First-principles data

Ti3AlGe [Pm-3m] / PET-MAD-S 1.6 (machine-learned potential) / lowest optical phonon frequency at Γ (imaginary shown as negative) -130.6 cm⁻¹
CsP2O4N [Cm] / r2SCAN / G 25 GPa / Young's modulus E 63 GPa
cubic Cr₄Mn₃LaO₁₂ [#204] / r2SCAN+U / largest site-resolved magnetic moment 3.39 Bohr magnetons / magnetization 0.00 T / energy gain of the FM state over the most stable alternative spin configuration -2 meV per magnetic atom
ScNHI [Cmcm] / r2SCAN+rVV10 / magnetic moment 0.0 μB/atom